| Compound | Space group | Method | Cell volume V [Å³] | Number of atoms in the cell |
|---|---|---|---|---|
| BaCm2F8 | C2/m | r2SCAN | 334.4 | 22 |